MgZn3S4 in P-43m, #215, (110) slab by r2SCAN+rVV10 → E_surf 0.70 J/m^2
Al2Ga3P4Sb in R3m, #160 by HSE → theoretical E_gap 0.60 eV
PdPt2Al2 in P4/mbm, #127 by r²SCAN → magnitude of the Al quadrupole coupling constant 6.07 MHz, highest Al NQR frequency 1.82 MHz
CsKNa2S2 in P4mm, #99 by HSE → theoretical minimum vertical gap between the valence and conduction bands 3.48 eV, theoretical band gap with SOC 3.34 eV
C2H12B2N2 in P21/c, #14 by r2SCAN+rVV10 → 2p-projected electron count per N site in the occupied bands 4.0, occupied N 2p band center relative to the valence band maximum -5.76 eV
MgNb3Se6 in P6322, #182 by r²SCAN → reflectance at 450 nm 43 %, reflectance at 550 nm 37 %, reflectance at 633 nm 38 %, reflectance at 650 nm 38 %
pyrite-type zinc disulfide by r2SCAN-L → ΔE_f -0.48 eV per atom
KGdSiTe4 in P21, #4 by r2SCAN+rVV10 → Bader volume averaged over K sites 23.1 Å³, Bader volume averaged over Gd sites 19.3 Å³, Bader volume averaged over Si sites 14.9 Å³, Bader volume averaged over Te sites 45.8 Å³
Na3Pr2TbTe6 in C2/m by r2SCAN+rVV10 shifted to the HSE06 gap → long-wavelength limit of the optical refractive index n_∞ 2.64, clamped-ion dielectric permittivity ε(∞) 6.98, real part of the complex refractive index at 589 nm 3.03, double refraction at long wavelengths 0.173, refractive-index anisotropy at 589 nm 0.325, direct absorption edge (α = 1 μm⁻¹) 2.69 eV
MgFe4Sn6 in I-42m, #121 by r²SCAN → ΔE_f 0.14 eV per atom
La6In2Sb in P-62m by r²SCAN → magnitude of m_s(La) with SOC 0.38 μ_B, spin contribution to the total magnetic moment with SOC 5.03 μB per formula unit
Ag3Co(NH3)2(CN)6 in C2/c, #15 by HSE → theoretical E_gap 4.69 eV